{"formula": "La3Ni4Si4", "sg": "Immm", "case": "compare: mixture", "xc": "RPBE against the same mixture relaxed again", "RPBE energy relative to the mixture of competing phases [meV/atom]": -3}